Calculated properties

cubic Li3Pb in Fm-3m; r2SCAN; volume of the conventional unit cell (16 atoms) 296.0 Å³
monoclinic Bi2Sb2Se3Te3 in C2/m; PET-MAD-S 1.6+D3(BJ) (machine-learned potential); volume of the conventional unit cell 616.2 Å³; number of formula units Z 2
trigonal Bi2Ge2PoTe4 in P3m1; vdW-DF-cx; volume of the conventional unit cell (9 atoms) 276.6 Å³
KScTi2O6 in Amm2; SevenNet-0 (machine-learned potential); volume of the conventional unit cell 244.9 Å³; number of formula units Z 2; volume per atom 12.25 Å³
orthorhombic Hf2NaO6Y in Imm2; r2SCAN; volume of the conventional unit cell 255.4 Å³; number of formula units Z 2
Ni2GaAl in P63/mmc; WC; volume of the conventional unit cell 101.9 Å³; number of atoms in the cell 8
tetragonal Ge3Si2Sn in I-4m2; PET-MAD-S 1.6 (machine-learned potential); volume of the conventional unit cell (12 atoms) 284.0 Å³
D019 AlTi3; EAM (force field); volume of the conventional unit cell 137.6 Å³; number of atoms in the cell 8
RbFeO2 in Fd-3m; r2SCAN+U; volume of the conventional unit cell (32 atoms) 609.6 Å³
Mo2W2Se3S5 in Cm; PET-OMAD-S+D3(BJ) (machine-learned potential); volume of the conventional unit cell 416.0 Å³; number of formula units Z 2
NbCuAlSi in Pmmm; r2SCAN; volume of the conventional unit cell 56.44 Å³; number of formula units Z 1
3C-Ag; PBE; volume of the conventional unit cell 71.01 Å³; number of atoms in the cell 4
orthorhombic CuMn3Zn4 in Cmmm; PET-OMat-S (machine-learned potential); volume of the conventional unit cell (16 atoms) 216.3 Å³
3R-Se2W in R3m; GFN1-xTB (tight binding); volume of the conventional unit cell (hexagonal axes, 9 atoms) 168.8 Å³; volume per atom 18.75 Å³
monoclinic Nb5Ti in C2/m; HSE06; volume of the conventional unit cell 212.6 Å³; number of formula units Z 2
orthorhombic BMo; PBEsol; volume of the conventional unit cell (8 atoms) 81.31 Å³